We ran PBEsol on B1 scandium arsenide and found that its a-axis length is 5.417 Å, its crystallographic density D<sub>x</sub> is 5.008 g/cm³, its average nearest-neighbor distance is 2.709 Å and its avg. distance from Sc to its 6 NNs is 2.709 Å. As measured, it has a = 5.49 Å (rock-salt). We ran PBEsol on CaLaCd2 [Fm-3m] and found that its a-axis length is 7.635 Å, its crystallographic density D<sub>x</sub> is 6.027 g/cm³, its average nearest-neighbor distance is 3.306 Å and its minimum atomic pair distance r<sub>min</sub> is 3.306 Å. When aluminum nitride (pressure: 20 GPa) is calculated with PBEsol, the a-axis length is 3.035 Å, the c-axis length is 4.820 Å, the crystallographic density D<sub>x</sub> is 3.540 g/cm³, the average nearest-neighbor distance is 1.839 Å, the shortest center-to-vertex distance in the N coordination polyhedron is 1.839 Å and the maximum first-shell bond length around nitrogen is 1.852 Å. In experiments on AlN (P63mc) at ambient pressure, the density is 3.3 g/cm³ (ceramic, 99% purity). In experiments on AlN (hexagonal, P63mc) at ambient pressure, a = 3.11, c = 4.979 Å. When ordered Ga<sub>0.5</sub>Al<sub>0.5</sub>P [P-4m2] (-1% biaxial strain parallel to (001)) is calculated with PBEsol, the a-axis length is 3.818 Å, the c-axis length is 5.499 Å, the crystallographic density D<sub>x</sub> is 3.286 g/cm³, the average nearest-neighbor distance is 2.352 Å, the shortest center-to-vertex distance in the Ga coordination polyhedron is 2.351 Å and the maximum first-shell bond length around gallium is 2.351 Å.